DFT results

formula & space group & method & result \\
\hline
rhombohedral As2HfLa & R-3m & GGA-PBEsol & cell volume V (hexagonal axes, 12 atoms) 277.7 Å³; volume per atom 23.14 Å³ \\
ZnB4In & Pmmm & GGA-PBEsol & unit-cell volume 59.91 Å³; number of formula units Z 1 \\
Hg2MgTe3 & Imm2 & mBEEF & cell volume (12 atoms) 412.6 Å³; volume per atom 34.38 Å³ \\
monoclinic InO2ScSe & P2/m & PET-OMAD-S (machine-learned potential) & volume of the unit cell (5 atoms) 83.08 Å³ \\